r2SCAN with HSE06 band edges predicts that fluorine incorporated on the sulfur sublattice (F_S) in LaInS3 (Pnma, No. 62) (4c site (0.35, 0.25, 0.51)) has a transition level above valence band (+1/0) of 1.78 eV and a transition level below conduction band (+1/0) of 0.01 eV.

r2SCAN predicts that CuAu3F9 (C222_1, No. 20) has a mean electron effective mass of 1.30 electron masses.

HSE06 gives a random alloy of Sb1.25In0.75S3 (Pnma) (remark: The cell didn't keep the structure that is given, since its atoms moved up to 1.2 Å from their sites, so its values are those of a distorted form) a computed band gap with spin-orbit coupling of 1.71 eV.

r2SCAN predicts that Nb3Cr3C (Fd-3m) has a computed band gap of 0.0 eV.

r2SCAN gives Hf2ZrPd2Cu2As4 (Pm, No. 6) an electrons per atom (filled shells, Hf 5d) of 3.1, a band centre from the Fermi level (filled shells, Hf 5d) of -3.29 eV, an electrons per atom (filled shells, Zr 4d) of 3.2, a band centre from the Fermi level (filled shells, Zr 4d) of -2.95 eV, an electrons per atom (filled shells, Pd 4d) of 9.2 and a band centre from the Fermi level (filled shells, Pd 4d) of -3.79 eV.

r2SCAN+DMFT at 600 K with a fixed double counting predicts that Nb4VN6 (P6322) (double counting: fixed, bands: r2scan, kelvin: 600) has a magnetic ions' share of the states at the poorer edge of the gap by DMFT, taken as 0 if there is no gap or a wide band sets it of 0.00 %.

r2SCAN predicts that DyCr4Al8 (I4/mmm, No. 139) has a states at the Fermi level per eV per atom of its element (Dy 5d) of 0.42, a states at the Fermi level per eV per atom of its element (Cr 3d) of 0.41 and a states at the Fermi level per eV per atom of its element (Al 3p) of 0.14.

PBEsol predicts that CoAgTe4 (P2/m, No. 10) (under 1 GPa pressure) has a density of states within about 0.2 eV of the Fermi level of 0.544 states/eV per atom.